First-principles data

We ran r²SCAN on monoclinic PtSb [P2$_{1}$/m, #11] and found that its unscreened Drude plasma energy is 7.19 eV, its lowest of the three principal unscreened plasma energies is 6.22 eV, its lowest plasmon energy is 17.38 eV, its plasmonic quality factor −ε$_{1}$/ε$_{2}$ at 633 nm is 0.28, its opaque-surface solar absorptance α$_{sol}$ is 32 % and its visible light transmission (VLT) through a 10 nm film is 20 %.

When tetragonal W$_{3}$MoO$_{12}$ [I4mm, #107] (P = 3 GPa) is calculated with GW (G0W0 from HSE06), the theoretical band gap E$_{g}$ is 1.45 eV.